Computed values

Formula; Symmetry; Theory; Result
trisodium orthoborate; #14; DFT (r2SCAN); volume of the conventional unit cell (Z = 4) 333.8 Å³
ordered Sr₀.₅Ca₁.₅Li; #99; PET-MAD-S 1.6 (machine-learned potential); cell volume V (6 atoms) 224.3 Å³
Ag4 Ba1 Sr3; #6; DFT (r2SCAN); "volume of the unit cell 261.9 Å³; number of formula units Z 1; volume per atom 32.74 Å³"
BaYNaTe3; Cmcm; BLYP; cell volume V (Z = 4) 883.5 Å³
rock-salt thorium monosulphide; -; DFT (LDA); "unit cell volume 178.2 Å³; number of atoms in the cell 8; volume per atom 22.28 Å³"
Ti2V3B2N3; Cmmm; DFT (r2SCAN); "unit-cell volume 184.2 Å³; number of formula units Z 2"
nickel monogermanide; #59; BEEF-vdW; "unit cell volume 54.17 Å³; number of atoms in the cell 4"
Ge1 Sn4; #166; GFN1-xTB (tight binding); "volume of the conventional unit cell (hexagonal axes) 955.0 Å³; number of formula units Z 6; volume per atom 31.83 Å³"
Fe2PtPd; Pmmm; DFT-PBEsol; "unit cell volume 53.51 Å³; number of formula units Z 1"
Ge1 O8 Si3; #71; DFT-PBEsol; "cell volume V 200.0 Å³; number of formula units Z 2; volume per atom 8.332 Å³"
C1 Si1 Y3; #63; DFT (r2SCAN); unit cell volume (Z = 4) 440.2 Å³
C1 O4 Si1; #5; r2SCAN+rVV10; "volume of the unit cell 2148 Å³; number of formula units Z 26"